{"compound": "Al2CaSiO6", "space_group": "P1", "experimental value": "Al2CaSiO6 (diopside type, C2/c): density = 3.435 g/cm³ (298 K, X-ray)", "method": "DFT (r2SCAN)", "shear modulus [GPa]": 84.4, "E [GPa]": 212, "Poisson ratio": 0.26, "mass density [g/cm^3]": 3.44, "B [GPa]": 142, "universal anisotropy index A^U": 0.37}
{"compound": "C10H6Cl2N2S2", "space_group": "P-1", "method": "r²SCAN+rVV10", "shear modulus [GPa]": 6.4, "E [GPa]": 16.6, "Poisson ratio": 0.30, "mass density [g/cm^3]": 1.79, "B [GPa]": 12.5, "universal anisotropy index A^U": 2.4}
{"compound": "Sc6SeS4", "space_group": "C2/m", "method": "DFT (r2SCAN)", "shear modulus [GPa]": 50, "E [GPa]": 128}
{"compound": "CaNi2F6", "space_group": "P-31m", "method": "r²SCAN+U", "shear modulus [GPa]": 35, "E [GPa]": 92}
{"compound": "ScBa2P2", "space_group": "Ibam", "method": "r²SCAN+rVV10", "shear modulus [GPa]": 18.4, "E [GPa]": 48.9, "Poisson ratio": 0.32, "mass density [g/cm^3]": 4.21, "B [GPa]": 46.2, "universal anisotropy index A^U": 0.47}
{"compound": "Au2PdY", "space_group": "Pmmn", "method": "DFT (r2SCAN)", "shear modulus [GPa]": 41, "E [GPa]": 111}
{"compound": "CsTmP4O12·6H2O", "space_group": "C2/c", "method": "DFT (r2SCAN)", "shear modulus [GPa]": 16.8, "E [GPa]": 42.7, "Poisson ratio": 0.27, "mass density [g/cm^3]": 3.05, "B [GPa]": 29.1, "universal anisotropy index A^U": 1.2}
{"compound": "MnZnAg2O4", "space_group": "P2/c", "method": "r²SCAN+U", "shear modulus [GPa]": 40, "E [GPa]": 109}